Q: What does r²SCAN give for Mg4IrAu3 [P4/mmm]?
A: The cell volume (8 atoms) is 133.8 Å³ and the volume per atom is 16.72 Å³.

Q: What does GGA-PBEsol give for intermetallic Y₄PtNi₃ [I4/mmm]?
A: The cell volume is 611.3 Å³ and the number of formula units Z is 4.

Task: estimate the HSE result for intermetallic TaNbMoRh [P4mm].
Answer: unit cell volume 64.55 Å³, number of formula units Z 1 and volume per atom 16.14 Å³

Task: estimate the r²SCAN result for NiInHfSe₃ (nickel indium hafnium selenide) [Cmcm].
Answer: volume of the conventional unit cell 543.4 Å³ and number of atoms in the cell 24

Q: What does r²SCAN give for BaLu₂As₂ (barium lutetium arsenide) [I4/mmm]?
A: The unit cell volume is 291.8 Å³ and the number of atoms in the cell is 10.

Task: estimate the r2SCAN+rVV10 result for RbVS₃ (rubidium vanadium sulfide) [Cmc2₁].
Answer: cell volume V 497.2 Å³, number of atoms in the cell 20 and volume per atom 24.86 Å³

Task: estimate the GGA-PBEsol result for TaMo3 [Immm].
Answer: cell volume 126.4 Å³ and number of formula units Z 2

Task: estimate the PBE+D3 result for Ga2SeS [P-6m2].
Answer: volume of the conventional unit cell 191.5 Å³ and number of formula units Z 2

Task: estimate the HSEsol result for intermetallic Mo₂W₂Cr₉ [R3m].
Answer: unit cell volume (hexagonal axes, 39 atoms) 483.6 Å³

Task: estimate the r2SCAN+rVV10 result for NaLaRhH6 [F-43m].
Answer: cell volume (36 atoms) 385.6 Å³

Q: What does r²SCAN give for SrLa2TiO6 [R-3]?
A: The unit cell volume (hexagonal axes) is 440.2 Å³ and the number of atoms in the cell is 30.

Task: estimate the WC result for Cu3Au-type Ir₃Ta.
Answer: unit cell volume 58.97 Å³ and number of atoms in the cell 4

Task: estimate the r²SCAN result for MgMnSi (magnesium manganese silicide) [P4/nmm].
Answer: cell volume (18 atoms) 315.5 Å³ and volume per atom 17.53 Å³

Q: What does GGA-PBE give for ZrSi₃Ge₄ [P3m1]?
A: The unit cell volume (8 atoms) is 189.2 Å³.

Q: What does r2SCAN+rVV10 give for C₁₁H₇ClFN₃O [Cc]?
A: The cell volume V (Z = 4) is 1007 Å³.

Task: estimate the r²SCAN result for intermetallic Pd₂CuGa₈ [C2/m].
Answer: cell volume V 373.6 Å³ and number of atoms in the cell 22

Q: What does GGA-PBE give for GaBAl₆N₈ [Cm]?
A: The unit cell volume is 325.1 Å³, the number of formula units Z is 2 and the volume per atom is 10.16 Å³.

Task: estimate the MS0 result for Sr2LuSbO6 [C2/m].
Answer: unit-cell volume (20 atoms) 278.0 Å³ and volume per atom 13.90 Å³

Q: What does PET-MAD-S 1.6 (machine-learned potential) give for PbMgF₄ (lead magnesium fluoride) [Cmcm]?
A: The conventional cell volume (Z = 4) is 325.5 Å³ and the volume per atom is 13.56 Å³.

Q: What does LDA give for Sr2CaPbS4 [P2/m]?
A: The unit cell volume is 199.1 Å³ and the number of formula units Z is 1.

Task: estimate the optB88-vdW result for HfGeN₂ [P4/mmm].
Answer: conventional cell volume (Z = 1) 48.86 Å³

Task: estimate the GGA-PBEsol result for Mg₂CdSSe₂ [Imm2].
Answer: unit cell volume 307.2 Å³, number of atoms in the cell 12 and volume per atom 25.60 Å³

Task: estimate the rigid-ion Morse (force field) result for Mg3ZnO4 [Amm2].
Answer: cell volume (16 atoms) 199.9 Å³ and volume per atom 12.49 Å³

Task: estimate the GGA-PBE result for orthorhombic CuSrO₂.
Answer: unit cell volume 236.9 Å³ and number of atoms in the cell 16

Q: What does GGA-PBE give for Na₂WO₄ (sodium tungsten oxide) [C2/c]?
A: The conventional cell volume (Z = 4) is 367.6 Å³.

Q: What does GGA-PBE give for MgCd₄O₅ (magnesium cadmium oxide) [R3m]?
A: The unit cell volume (hexagonal axes) is 481.6 Å³ and the number of formula units Z is 3.

Q: What does GGA-PBEsol give for PtPdSi (platinum palladium silicide) [I4̄m2]?
A: The conventional cell volume is 90.98 Å³ and the number of formula units Z is 2.

Q: What does BEEF-vdW give for In₄NPAs₂ [P4̄m2]?
A: The conventional cell volume (8 atoms) is 202.6 Å³.

Q: What does vdW-DF3-opt2 give for hexagonal-diamond Ge?
A: The unit cell volume (4 atoms) is 92.69 Å³.

Task: estimate the r²SCAN result for Ga₂Ir₂FeTi₂Mg [P4̄m2].
Answer: unit cell volume (8 atoms) 115.3 Å³

Q: What does SCAN+rVV10 give for intermetallic RuPt₃ [P4/mmm]?
A: The volume of the conventional unit cell is 57.34 Å³ and the number of atoms in the cell is 4.

Task: estimate the PET-MAD-S 1.6 (machine-learned potential) result for Sn₄GeS₃Te₂ [Cm] (remark: doubtful: it relaxed to a cell whose proportions differ from the given one's by over 8%).
Answer: unit cell volume 554.0 Å³, number of atoms in the cell 20 and volume per atom 27.70 Å³